DFT results

Crystal & Method & Remark & Result \\
\hline
WSSe/MoTeS heterobilayer & HSE06 with r²SCAN's spin-orbit shift & - & theoretical E$_{g}$(MoTeS) 1.49 eV; theoretical E$_{g}$(WSSe) 1.90 eV \\
WSi$_{2}$N$_{4}$/phosphorene heterobilayer & HSE06 with r²SCAN's spin-orbit shift & - & theoretical E$_{g}$(phosphorene) 1.55 eV; theoretical E$_{g}$(WSi$_{2}$N$_{4}$) 2.73 eV \\
CaI$_{2}$/ZrS$_{3}$ heterobilayer & HSE06 with r²SCAN's spin-orbit shift & - & theoretical E$_{g}$(ZrS$_{3}$) 2.01 eV; theoretical E$_{g}$(CaI$_{2}$) 4.65 eV \\
PtSeTe/WS$_{2}$ heterobilayer & HSE06 with r²SCAN's spin-orbit shift & - & theoretical E$_{g}$(WS$_{2}$) 2.04 eV; theoretical E$_{g}$(PtSeTe) 1.13 eV \\
GaS/PtSeTe heterobilayer & HSE06 with r²SCAN's spin-orbit shift & - & theoretical E$_{g}$(PtSeTe) 1.13 eV; theoretical E$_{g}$(GaS) 3.30 eV \\
ZrSe2 on MoSSe & HSE06 with r²SCAN's spin-orbit shift & - & theoretical E$_{g}$(MoSSe) 1.94 eV; theoretical E$_{g}$(ZrSe$_{2}$) 1.08 eV \\
MoSSe/PtSSe heterobilayer & HSE06 with r²SCAN's spin-orbit shift & - & theoretical E$_{g}$(PtSSe) 2.111 eV; theoretical E$_{g}$(MoSSe) 1.938 eV \\
WSeS/PdS$_{2}$ heterobilayer & HSE06 with r²SCAN's spin-orbit shift & - & theoretical E$_{g}$(PdS$_{2}$) 2.214 eV; theoretical E$_{g}$(WSeS) 1.904 eV \\
CdBr$_{2}$/WSeS heterobilayer & HSE06 with r²SCAN's spin-orbit shift & - & theoretical E$_{g}$(WSeS) 1.90 eV; theoretical E$_{g}$(CdBr$_{2}$) 4.38 eV \\
WSe$_{2}$/ZrNCl heterobilayer & HSE06 with r²SCAN's spin-orbit shift & - & theoretical E$_{g}$(ZrNCl) 2.88 eV; theoretical E$_{g}$(WSe$_{2}$) 1.72 eV \\
InOBr/SiH heterobilayer & HSE06 with r²SCAN's spin-orbit shift & - & theoretical E$_{g}$(SiH) 2.91 eV; theoretical E$_{g}$(InOBr) 3.65 eV \\
BiTeCl/phosphorene heterobilayer & HSE06 with r²SCAN's spin-orbit shift & unreliable, as it has next to no gap & theoretical E$_{g}$(phosphorene) 1.55 eV \\
ZrSSe on BiTeBr & HSE06 with r²SCAN's spin-orbit shift & - & theoretical E$_{g}$(BiTeBr) 1.41 eV; theoretical E$_{g}$(ZrSSe) 1.38 eV \\
Mo0.5W0.5Se2 on ZrSe2 & HSE06 with r²SCAN's spin-orbit shift & - & theoretical E$_{g}$(ZrSe$_{2}$) 1.08 eV; theoretical E$_{g}$(Mo$_{0.5}$W$_{0.5}$Se$_{2}$) 1.76 eV \\
WTeSe/MoSeS heterobilayer & HSE06 with r²SCAN's spin-orbit shift & - & theoretical E$_{g}$(MoSeS) 1.938 eV; theoretical E$_{g}$(WTeSe) 1.493 eV \\
PtS$_{2}$/PtTeSe heterobilayer & HSE06 with r²SCAN's spin-orbit shift & - & theoretical E$_{g}$(PtTeSe) 1.131 eV; theoretical E$_{g}$(PtS$_{2}$) 2.621 eV \\